Calculated properties

Sc5Se4S in R-3m, (10-110) surface | r2SCAN | ΔE_ads of undissociated NH3 at the r²SCAN level -0.98 eV
Ba4O3 in Pm-3m, (100) slab | r2SCAN | ΔE_ads of undissociated NH3 at the r²SCAN level -0.52 eV